First-principles data

Within DFT-r2SCAN, monoclinic double perovskite Sr$_2$InNbO$_6$(111) (remark: perhaps lowered by a distortion) is found to have a surface energy per unit area of 1.26 J/m2.